First-principles data

r²SCAN+rVV10 gives La6CTe5 (C2/m) a mean Bader charge (La) of 1.51 e, a mean Bader charge (C) of -2.19 e and a mean Bader charge (Te) of -1.37 e.
r²SCAN+rVV10 predicts that Ga2TeS2 (I41md) has a mean Bader charge (Ga) of 1.09 e, a mean Bader charge (Te) of -0.44 e and a mean Bader charge (S) of -0.88 e.
r2SCAN gives ScFe<sub>6</sub>Si<sub>6</sub> (P6/mmm) a mean Bader charge (Sc) of 1.54 e, a mean Bader charge (Fe) of -0.04 e and a mean Bader charge (Si) of -0.22 e.
r²SCAN+rVV10 predicts that NaTlPb<sub>2</sub>Cl<sub>6</sub> (R3) has a mean Bader charge (Na) of 0.89 e, a mean Bader charge (Tl) of 0.75 e, a mean Bader charge (Pb) of 1.34 e and a mean Bader charge (Cl) of -0.72 e.
r2SCAN gives YPt<sub>4</sub>In (F-43m) a mean Bader charge (Y) of 1.85 e, a mean Bader charge (Pt) of -0.63 e and a mean Bader charge (In) of 0.69 e.
r²SCAN+rVV10 gives C12H12Na2O14Rb2 (P-1) a mean Bader charge (Rb) of 0.90 e, a mean Bader charge (Na) of 0.90 e, a mean Bader charge (H) of 0.25 e, a mean Bader charge (C) of 0.94 e and a mean Bader charge (O) of -1.27 e.
r2SCAN gives La<sub>2</sub>Pt<sub>3</sub>Zn<sub>4</sub>Ga (P-4m2) a mean Bader charge (La) of 1.64 e, a mean Bader charge (Pt) of -1.33 e, a mean Bader charge (Zn) of 0.18 e and a mean Bader charge (Ga) of -0.02 e.
r2SCAN gives CaPdZn<sub>2</sub>Si (Imm2) a mean Bader charge (Ca) of 1.42 e, a mean Bader charge (Pd) of -0.90 e, a mean Bader charge (Zn) of -0.11 e and a mean Bader charge (Si) of -0.30 e.
r2SCAN predicts that Sc3AlB4 (Pmmm) has a mean Bader charge (Sc) of 1.52 e, a mean Bader charge (Al) of -0.29 e and a mean Bader charge (B) of -1.07 e.
r²SCAN+rVV10 predicts that InPS<sub>4</sub> (P-42c) has a mean Bader charge (In) of 1.39 e, a mean Bader charge (P) of 1.39 e and a mean Bader charge (S) of -0.70 e.
r2SCAN predicts that LaPd<sub>2</sub>Al<sub>9</sub> (I4<sub>1</sub>/amd) has a mean Bader charge (La) of 1.34 e, a mean Bader charge (Pd) of -3.02 e and a mean Bader charge (Al) of 0.52 e.
r2SCAN gives TiCo<sub>2</sub>Sn<sub>2</sub> (Pmmn) a mean Bader charge (Ti) of 1.34 e, a mean Bader charge (Co) of -0.74 e and a mean Bader charge (Sn) of 0.07 e.